Simulation summary

Crystal  Symmetry  Case  Method  Remark  Result
Co4NiAl3  P4mm  -  GGA-PBEsol  -  lattice constant a 2.912 Å; lattice constant c 10.93 Å; density 6.726 g/cm³; mean distance to the nearest neighbour 2.392 Å
K4SrSi3O9  Ama2  -  HSE  -  computed least direct gap 6.00 eV; computed band gap with spin-orbit coupling 5.97 eV
TlZnSbBr6  P312  -  vdW-DF3-opt2  -  volume 33.3 Å³ per atom
cubic titanium disulfide  -  neutral vacant sulfur site, S-rich  r²SCAN  -  unrelaxed formation energy 2.96 eV; change of net moment 0.0 μB
C2H10F7N2Ta  C2/c  -  r2SCAN+rVV10  -  bulk over shear modulus 2.80; longitudinal sound speed 3.38 km/s; transverse sound speed 1.66 km/s; mean sound speed 1.86 km/s; Debye temperature 265 K; minimum lattice thermal conductivity 0.85 W/(m K)
Ba2Sr3Sb4  P2_1/c  -  r2SCAN+rVV10 shifted to the HSE06 gap  -  computed onset above band gap 0.18 eV; onset of direct absorption at 10 per μm 2.10 eV; direct absorption at 589 nm 11 per μm; efficiency of an ideal solar cell 0.5 μm thick by direct absorption 23.0 %
gallium(III) sulfide (Ga2S3)  I4_1md  -  PBEsol+D3  -  electron effective mass 0.30 electron masses
Ru3IrO8  Immm  dilute Al solute  r²SCAN  it replaces Ru; with a chemical potential of -1.38 eV for the replaced atom  heat of solution from its element -6.01 eV